Simulation summary

HgSc3NaAs4 [No. 215] by DFT-PBE -> unit-cell volume (9 atoms) 248.6 Å³
Mg2BaSb2 [No. 164] by r2SCAN+rVV10 -> unit-cell volume (Z = 1) 160.7 Å³, volume per atom 32.13 Å³
Ga2NP [No. 156] by PET-OMAD-S (machine-learned potential) -> unit-cell volume 61.96 Å³, number of atoms in the cell 4
NbAlS2I5 [No. 12] by rev-vdW-DF2 -> unit-cell volume 1213 Å³, number of formula units Z 4
Ni4N (tetranickel nitride) [No. 221] by DFT-r2SCAN -> unit-cell volume (5 atoms) 50.60 Å³
Hf2SrBaO6 [No. 25] by RPBE -> unit-cell volume 148.3 Å³, number of atoms in the cell 10, volume per atom 14.83 Å³
TiPt2 [I4/mmm] by BLYP -> unit-cell volume 100.8 Å³, number of atoms in the cell 6, volume per atom 16.81 Å³
Nb2Se [No. 129] by r2SCAN+D4 -> unit-cell volume 115.4 Å³, number of atoms in the cell 6
NiRuMoW [No. 25] by DFT-r2SCAN -> unit-cell volume 55.54 Å³, number of formula units Z 1
LiPbOF [No. 129] by SevenNet-l3i5 (machine-learned potential) -> unit-cell volume 106.3 Å³, number of formula units Z 2
CuIn [No. 129] by rev-vdW-DF2 -> unit-cell volume (Z = 2) 73.59 Å³
Na2K2OBr2 [No. 139] by DFT-PBEsol -> unit-cell volume 384.1 Å³, number of formula units Z 2
TlMg5 [No. 155] by DFT-r2SCAN -> unit-cell volume (hexagonal axes, 18 atoms) 409.3 Å³, volume per atom 22.74 Å³
Pb2SnSSe2 [Imm2] by PET-OMat-S (machine-learned potential) -> unit-cell volume 340.3 Å³, number of formula units Z 2
Al2Mg2Te2Se3 [No. 12] by r2SCAN+D3(BJ) -> unit-cell volume (18 atoms) 453.7 Å³
Na2H2SbI [Pm] by DFT-PBE -> unit-cell volume (Z = 1) 143.5 Å³, volume per atom 23.92 Å³
Sn3Pb4S6Se [No. 8] by DFT-PBEsol -> unit-cell volume 702.6 Å³, number of atoms in the cell 28, volume per atom 25.09 Å³
Nb3AsP2 [No. 5] by PET-OMAD-S (machine-learned potential) -> unit-cell volume (24 atoms) 386.8 Å³
ZnCdMg2Te2Se2 [No. 25] by MACE-MPA-0+D3(BJ) (machine-learned potential) -> unit-cell volume (8 atoms) 232.1 Å³
CaTiO3 (calcium titanate) [No. 99] by MACE-MPA-0 (machine-learned potential) -> unit-cell volume 65.31 Å³, number of formula units Z 1
Li3BaYMg2Sb4 [P3m1] by DFT-r2SCAN -> unit-cell volume 292.9 Å³, number of formula units Z 1
CaFCl [No. 129] by DFT (LDA) -> unit-cell volume 95.18 Å³, number of atoms in the cell 6
In2Te3 [Immm] by PBE+D3(BJ) -> unit-cell volume (Z = 4) 598.7 Å³, volume per atom 29.94 Å³
Mo2TiTa [No. 12] by BEEF-vdW -> unit-cell volume (Z = 2) 132.4 Å³
α-bismuth oxide by B3LYP -> unit-cell volume 362.6 Å³, number of atoms in the cell 20, volume per atom 18.13 Å³
Zr2CSe MAX phase by r2SCAN+rVV10 -> unit-cell volume (8 atoms) 131.0 Å³, volume per atom 16.37 Å³
Al5Ir2Ti [No. 139] by MACE-MPA-0 (machine-learned potential) -> unit-cell volume (16 atoms) 240.0 Å³
NaPF6 (sodium hexafluorophosphate) [No. 146] by DFT-r2SCAN -> unit-cell volume (hexagonal axes) 595.2 Å³, number of formula units Z 6
Zn3Hg3Mg2S8 [No. 156] by DFT-PBE -> unit-cell volume 373.9 Å³, number of formula units Z 1, volume per atom 23.37 Å³
Co4Fe5 [No. 139] by PET-OMat-S (machine-learned potential) -> unit-cell volume (18 atoms) 206.1 Å³
In3GaPAs3 [P3m1] by DFT-HSE06 -> unit-cell volume (8 atoms) 211.1 Å³
Ga2Zr3 [No. 127] by DFT-r2SCAN -> unit-cell volume (Z = 2) 199.9 Å³